DFT results

With r²SCAN+rVV10, we obtain for LiGeBr3 in R3c a main component Vzz of the EFG tensor at Li of 0.023 ×10²¹ V/m², an asymmetry parameter of the electric field gradient at Li of 0.00, a modulus of the lithium nuclear quadrupole coupling e²Qq/h of 0.022 MHz, a highest Li NQR frequency of 0.011 MHz, a main component Vzz of the EFG tensor at Ge of -4.52 ×10²¹ V/m² and an asymmetry parameter of the electric field gradient at Ge of 0.00. With r²SCAN+rVV10 and r²SCAN, we obtain for CdTlCl3 in Pnma an electron Fröhlich coupling constant of 4.51, a polaron binding energy for electrons of 100 meV, a Fröhlich electron-phonon coupling parameter for holes of 5.92 and an average energy of the polar longitudinal-optic modes of 21 meV.